Calculated properties

Calculations on InGaAsSb [Pmm2, orthorhombic] with DFT (PBEsol) yield a unit cell volume of 113.6 Å³ and a number of formula units Z of 1. Calculations on Co₂Al₃ [R-3m, rhombohedral] with DFT (r2SCAN) yield a unit cell volume (hexagonal axes) of 193.0 Å³ and a number of atoms in the cell of 15. With r2SCAN+U, we obtain for Ba₅Mo₄O₁₆(AsO₄) [P-1, triclinic] a unit cell volume of 1000 Å³ and a number of formula units Z of 2. Calculations on Pt5Ag [P4/mmm] with MACE-MPA-0 (machine-learned potential) yield a unit cell volume (6 atoms) of 95.96 Å³. With PET-OMat-S (machine-learned potential), we obtain for ordered Li₀.₅Na₀.₅AlS₂ [I-4, tetragonal] a unit cell volume of 349.2 Å³ and a number of atoms in the cell of 16. With DFT (PBEsol), we obtain for YLu₂AlLa₁₂O₄ [Pmm2, orthorhombic] a unit cell volume of 515.5 Å³ and a number of formula units Z of 1. Calculations on Li₂AuIn [F-43m, cubic] with revTPSS yield a unit cell volume (Z = 4) of 265.2 Å³ and a volume per atom of 16.58 Å³. With DFT (PBE), we obtain for TaNiSn [F-43m, cubic] a unit cell volume of 216.5 Å³ and a number of formula units Z of 4. With DFT (r2SCAN), we obtain for Ce₂Pt₆Ga [C2/m, monoclinic] a unit cell volume (18 atoms) of 336.8 Å³. With r2SCAN+rVV10, we obtain for MgSi₄As₁₈ [Pbam, orthorhombic] a unit cell volume (46 atoms) of 1188 Å³. Calculations on In₅AlSb₄As₂ [P3m1, trigonal] with r2SCAN+D3(BJ) yield a unit cell volume of 377.6 Å³, a number of formula units Z of 1 and a volume per atom of 31.46 Å³. With r2SCAN+U+rVV10, we obtain for AgCuF5 [C2/m] a unit cell volume (Z = 4) of 396.5 Å³. Calculations on K₃Na₂AuO₂Te [P-4m2, tetragonal] with DFT (PBEsol) yield a unit cell volume (9 atoms) of 237.0 Å³. Calculations on NbSiC₂ [P-4m2, tetragonal] with DFT (PBEsol) yield a unit cell volume of 48.90 Å³, a number of atoms in the cell of 4 and a volume per atom of 12.23 Å³. Calculations on CaAg₄In₄ [I4/m, tetragonal] with DFT (r2SCAN) yield a unit cell volume of 415.6 Å³, a number of formula units Z of 2 and a volume per atom of 23.09 Å³. Calculations on Fe₂PdB₂ [P4/mbm, tetragonal] with DFT (r2SCAN) yield a unit cell volume of 97.25 Å³ and a number of formula units Z of 2. Calculations on Ba₂B₁₀O₁₇ [P-1, triclinic] with rVV10 yield a unit cell volume (58 atoms) of 627.6 Å³. Calculations on MnPtCoNi5 [P4/mmm] with DFT (PBEsol) yield a unit cell volume (Z = 1) of 90.19 Å³. Calculations on Cu₂GaBS₄ [I-4, tetragonal] with hybrid DFT (HSE06) yield a unit cell volume of 263.8 Å³ and a number of atoms in the cell of 16. With hybrid DFT (HSE06), we obtain for Zr₄TiC₂Se [P-6m2, hexagonal] a unit cell volume (Z = 1) of 134.5 Å³. Calculations on K₂PbH₂S₃ [P1, triclinic] with DFT (r2SCAN) yield a unit cell volume of 193.4 Å³, a number of atoms in the cell of 8 and a volume per atom of 24.17 Å³. Calculations on Ca₅Ag₄Zn [P4/mmm, tetragonal] with PET-OMat-S (machine-learned potential) yield a unit cell volume of 256.5 Å³ and a number of atoms in the cell of 10. Calculations on B₂AsSb [R3m, rhombohedral] with PET-OMAD-S (machine-learned potential) yield a unit cell volume (hexagonal axes, 24 atoms) of 376.8 Å³ and a volume per atom of 15.70 Å³. Calculations on SrBiMnFeO₆ [R3, rhombohedral] with r2SCAN+U+rVV10 yield a unit cell volume (hexagonal axes, 30 atoms) of 346.8 Å³. With PET-OMat-S (machine-learned potential), we obtain for ordered Si₀.₅Ge₀.₃Sn₀.₂ [R3m, rhombohedral] a unit cell volume (hexagonal axes, 30 atoms) of 727.7 Å³. Calculations on Hf3TiO8 [Amm2] with DFT (r2SCAN) yield a unit cell volume (24 atoms) of 259.5 Å³ and a volume per atom of 10.81 Å³. With GFN1-xTB (tight binding), we obtain for 4H-Si [P63/mmc] a unit cell volume of 176.0 Å³ and a number of atoms in the cell of 8. Calculations on Sr₂PdAg [R3m, rhombohedral] with vdW-DF-cx yield a unit cell volume (hexagonal axes, Z = 3) of 405.5 Å³. Calculations on D019 Mg₃Sn with DFT (r2SCAN) yield a unit cell volume of 177.4 Å³, a number of atoms in the cell of 8 and a volume per atom of 22.18 Å³. Calculations on Sc₄C₃N [Pm-3m, cubic] with DFT (PBEsol) yield a unit cell volume of 96.66 Å³ and a number of atoms in the cell of 8. Calculations on WNi₁₄Ga [P4/mmm, tetragonal] with DFT (r2SCAN) yield a unit cell volume of 175.0 Å³ and a number of formula units Z of 1. Calculations on (NH₄)₂S₅ [P2₁/c, monoclinic] with r2SCAN+rVV10 yield a unit cell volume (60 atoms) of 765.6 Å³.